DFT results

Formula; Space group; Theory; Result
Pd3Te4; C2/m; DFT (r2SCAN); "avg. Bader charge (Pd) -0.12 e; avg. Bader charge (Te) 0.09 e"
Au3Ge4; C2/m; DFT (r2SCAN); "avg. Bader charge (Au) -0.57 e; avg. Bader charge (Ge) 0.43 e"
Sc7Sn; Fm-3m; DFT (r2SCAN); avg. Bader charge (Sn) -2.40 e
Zr2MnRu; Fm-3m; DFT (r2SCAN); "avg. Bader charge (Zr) 1.29 e; avg. Bader charge (Mn) -0.55 e; avg. Bader charge (Ru) -2.03 e"
Mo2Ga4Al3; C2/m; DFT (r2SCAN); "avg. Bader charge (Mo) -0.86 e; avg. Bader charge (Ga) -0.40 e; avg. Bader charge (Al) 1.11 e"
Ba2YCr3O7; Pmmm; r2SCAN+U; "avg. Bader charge (Ba) 1.52 e; avg. Bader charge (Y) 2.20 e; avg. Bader charge (Cr) 1.49 e; avg. Bader charge (O) -1.39 e"
BaMg2AgGa; I4mm; DFT (r2SCAN); "avg. Bader charge (Ba) 1.20 e; avg. Bader charge (Mg) 1.30 e; avg. Bader charge (Ag) -1.69 e; avg. Bader charge (Ga) -2.11 e"
Zn2NpI8; C2/m; r2SCAN+rVV10; "avg. Bader charge (Zn) 0.79 e; avg. Bader charge (Np) 1.89 e; avg. Bader charge (I) -0.43 e"